Computed values

## Ni3Sb (No. 221)
r²SCAN results
volume of the unit cell (4 atoms): 50.35 Å³